r²SCAN+U+rVV10 run on CsCdMnCl5 (C2/c) finished: hole mass (at 3° from the normal to the bc plane) = 1.3 m_e, hole mass (at 3° from c) = 6.3 m_e
r²SCAN+rVV10 run on KPu2Br5 (Immm) finished: hole mass (along a) = 3.8 m_e
r²SCAN+rVV10 run on Na2Y2ZrSe6 (C2/m) finished: hole mass (along b) = 0.43 m_e, hole mass (along a) = 0.49 m_e, hole mass (normal to the ab plane) = 4.8 m_e
DFT (r2SCAN) run on CsTlMo2O8 (P-3m1) finished: hole mass (in the ab plane) = 4.5 m_e, hole mass (along c) = 5.9 m_e
r²SCAN+U run on Mn2Si(P2O7)2 (C2/c) finished: hole mass (along b) = 7.8 m_e, hole mass (along a) = 19 m_e
DFT (r2SCAN) run on lorenzenite (Na2Ti2Si2O9) finished: hole mass (along c) = 5.8 m_e, hole mass (along a) = 6.5 m_e, hole mass (along b) = 14 m_e
r²SCAN+rVV10 run on Fr2Li3Br5 (C2/m) finished: hole mass (along c) = 0.83 m_e, hole mass (along b) = 5.4 m_e, hole mass (normal to the bc plane) = 7.0 m_e
DFT (r2SCAN) run on Sc2(CN2)3 (C2/m) finished: hole mass (at 2° from the normal to the ab plane) = 0.64 m_e, hole mass (along b) = 2.1 m_e, hole mass (at 2° from a) = 10 m_e